Calculated properties

When NaCo2(SeO4)2(OH)·H2O (Cm) is calculated with r2SCAN+U, the cell volume V is 389.2 Å³ and the number of atoms in the cell is 36. When LiPuF4 (I41/a) is calculated with r2SCAN+U, the unit-cell volume is 317.5 Å³ and the number of formula units Z is 4. When AlB3N4 (Pm) is calculated with GFN1-xTB (tight binding), the unit cell volume (8 atoms) is 64.39 Å³. When Li3SbO4 (P2/c) is calculated with r2SCAN meta-GGA, the volume of the conventional unit cell is 150.7 Å³ and the number of atoms in the cell is 16. When Ag7PdF12 (R-3) is calculated with r2SCAN meta-GGA, the volume of the conventional unit cell (hexagonal axes, Z = 3) is 894.6 Å³. When InAl2P2Sb (Cm) is calculated with DFT-LDA, the conventional cell volume is 287.6 Å³ and the number of atoms in the cell is 12. We ran r2SCAN meta-GGA on B4PAs2Sb (R3m) and found that its volume of the unit cell (hexagonal axes) is 342.0 Å³ and its number of formula units Z is 3. When BaPt2BAs (I4mm) is calculated with r2SCAN meta-GGA, the conventional cell volume (10 atoms) is 202.2 Å³. We ran CHGNet 0.3.0 (machine-learned potential) on WNb2MoO10 (P-4m2) and found that its unit-cell volume is 210.3 Å³ and its number of atoms in the cell is 14. When NiS (R-3m) is calculated with rVV10, the volume of the conventional unit cell (hexagonal axes, 12 atoms) is 197.7 Å³ and the volume per atom is 16.47 Å³. When CrWCl6 (R3) is calculated with r2SCAN+U, the volume of the unit cell (hexagonal axes, 24 atoms) is 549.4 Å³. When BaPtBi (P63/mmc) is calculated with r2SCAN meta-GGA, the unit cell volume (Z = 4) is 376.6 Å³ and the volume per atom is 31.38 Å³. When K2Mg2AsSb (P4mm) is calculated with N12, the volume of the unit cell (6 atoms) is 171.4 Å³. We ran r2SCAN meta-GGA on Cd2CoTeO6 (P21/c) and found that its cell volume is 230.8 Å³ and its number of atoms in the cell is 20. When WPt2 (Cmcm) is calculated with EAM (force field), the unit cell volume is 194.8 Å³ and the number of formula units Z is 4. When TaCu5 (Cmmm) is calculated with DFT (PBEsol), the cell volume V is 150.7 Å³ and the number of formula units Z is 2. We ran DFT (PBE) on Zr2SF (P63/mmc) and found that its unit-cell volume (8 atoms) is 131.4 Å³. When MnPd2Li (Fm-3m) is calculated with DFT (PBEsol), the volume of the conventional unit cell (16 atoms) is 217.3 Å³. We ran r2SCAN meta-GGA on Cs2La4IrSi11 (P-6m2) and found that its conventional cell volume is 883.4 Å³ and its number of atoms in the cell is 36. When Y2HfP3 (I4/mmm) is calculated with HSE06 hybrid DFT, the volume of the conventional unit cell (Z = 2) is 249.1 Å³. When MgAl2S2Se2 (P1) is calculated with PET-OMAD-S (machine-learned potential), the cell volume (7 atoms) is 163.1 Å³. We ran rSCAN on zinc-blende Si0.5Sn0.5 and found that its unit-cell volume is 217.0 Å³ and its number of atoms in the cell is 8. When simple cubic Bi is calculated with DFT (PBEsol), the unit cell volume (1 atom) is 33.52 Å³. When Pt2BiSbSe2 (Pm) is calculated with DFT (PBEsol), the cell volume V (6 atoms) is 136.1 Å³.